Computed values

When BaO₂ (barium peroxide) (C2/c) is calculated with r2SCAN, the calculated energy band gap is 3.89 eV.
When CaMgTe₂ (R3̄m) is calculated with HSE06, the calculated smallest direct band-gap energy E_g,dir is 3.24 eV, the calculated E_g^SOC is 2.10 eV and the calculated lowest direct energy gap with spin–orbit effects is 2.96 eV.
When K₂SnWO₆ (Fm3̄m) is calculated with PBEsol, the G_Hill is 105.7 GPa, the E_VRH is 263.1 GPa, the elastic constant C11 is 353.1 GPa, the elastic constant C12 is 80.54 GPa and the elastic constant C44 is 89.16 GPa.
When a-Si₅₉N₃₆B₅ (density 2.596 g/cm³) is calculated with r²SCAN+rVV10 (remark: a learned potential made the glass), the c_v (harmonic, 500 K) is 0.925 kJ/(kg K) and the c_v (harmonic, 600 K) is 0.976 kJ/(kg K).